Ba-Ga-Bi compound Ba2GaBi5 (space group I4mm), substitutional Pb impurity at the Bi site (12-fold site), 1 of 20 replaced by TM (remark: doubtful: it includes the strain energy of another functional's geometry) → substitution energy E_sub 0.1 eV
PNBrCl (space group Cm), (1+1) SL by HSE06+D3 → density 2.484 g cm⁻³, mean NN distance 1.824 angstrom, a-axis length 7.063 angstrom, b lattice parameter 12.36 angstrom, lattice parameter c 4.912 angstrom, β (conventional cell) 90.29 degrees
Lu(IO3)F2 (space group C2) by DFT (r2SCAN) → V/N 13 Å3/atom
Ir-Ag-Cu-Ga compound IrAgCu2Ga4 (space group P3m1), constrained to the IrAgCu2Al4 lattice by DFT (LDA) → average DOS within approximately ±0.2 eV of the Fermi level 0.223 states/eV per atom
hafnium oxide HfO2 (space group Pbcn), temperature: 300, grain: 20 by Boltzmann equation in PET-MAD, on a structure that the potential relaxed and DFT didn't → mean phonon thermal conductivity κ_ph at 300 K and 20 nm grain size from the Boltzmann transport equation with a machine-learned interatomic potential 5.25 W/(m·K)
Na2Al(OH)4Cl (space group P4/nmm), electrons by r2SCAN + SOC → max. power factor/τ (T = 300 K) 2.8 ×10¹⁰ W/(m K² s), max. power factor/τ (T = 600 K) 7.9 ×10¹⁰ W/(m K² s), max. power factor/τ (T = 900 K) 14 ×10¹⁰ W/(m K² s)
TlBr2I (space group C2/m) by DFT (LDA) → orientationally averaged effective hole mass (harmonic average) 0.973 m_e
LuBi(BO3)2 (space group R-3), interstitial H, at the chemical potential limit most favorable to the defect by r2SCAN with HSE06 band edges → formation energy with the Fermi level at midgap 1.49 eV
barite-type BaCrO4 by DFT (r2SCAN) (remark: has imaginary modes; without LO-TO splitting) → highest Γ-point phonon frequency 1005 cm-1
B7P2As3Sb2 (space group R3m), ε_biax = +3.6% in the (11-20) plane by PET-MAD-S 1.6 (machine-learned potential) → V/N 15 Å3/atom
K5LiO2Po (space group P4/mmm) by PET-MAD-S 1.6 (machine-learned potential) → elastic constant C44 9.08 GPa, polycrystalline Poisson's ratio ν (Hill average) 0.281, polycrystalline longitudinal sound velocity 3.658 km/s, S-wave velocity of the polycrystalline material 2.018 km/s, Debye temperature Θ_D from the average sound velocity 217.9 K
Ba-Ir-Al compound BaIr2Al2 (space group P4/nmm) by DFT (r2SCAN) → elastic constant C11 164 GPa, elastic constant C12 62.4 GPa, elastic constant C13 78.0 GPa, elastic constant C33 125 GPa, elastic constant C44 41.0 GPa, elastic constant C66 41.8 GPa
Ba2CuZn (space group R3m) by r2SCAN+SOC → average DOS within approximately ±0.2 eV of the Fermi level 0.866 states/eV per atom, average electron speed at the Fermi level 3.705 10⁵ m/s
CdZn2PBr3 (space group Pm) by r2SCAN+rVV10 → m_e* 0.26 m_e
La4AsTeSe2 (space group P2/m) by r2SCAN+rVV10 → bare Drude plasma energy 3.55 eV, lowest of the three principal unscreened plasma energies 3.08 eV, lowest plasmon energy ħω_pl 1.71 eV, width Δ(ħω) of the transparency band above the plasmon 0.00 eV, absorptance averaged over the solar spectrum in the opaque limit 55 %, luminous transmittance of a 10 nm thick film 71 %
C2H5N11O2 (space group P-1), at 1.5 GPa by r2SCAN+D3(BJ)-ATM (remark: doubtful) → m_e* 8.47 m_e